Computed values

- La2RhI2 (P-3m1, no. 164): vdW-DF-cx magnetic moment 0.00 μB per formula unit
- BaNi2Si (Pmmn): DFT (r2SCAN) magnetic moment 0.00 μB per formula unit
- cubic perovskite BaVO3: DFT (LDA) magnetic moment 0.23 μB per formula unit
- Nb3As2S2 (P63/mmc, no. 194): DFT (r2SCAN) magnetic moment 0.00 μB per formula unit
- Hf6RuSb2 (P-62m): DFT (r2SCAN) magnetic moment 0.00 μB per formula unit
- V4SnTe8 (F-43m, no. 216): DFT (LDA) magnetic moment 4.18 μB per formula unit
- BaTeO3 (R3m): r2SCAN+rVV10 magnetic moment 0.00 μB per formula unit
- NdMgRh4 (F-43m, no. 216): DFT (r2SCAN) (remark: 4f moments left out) magnetic moment 0.00 μB per formula unit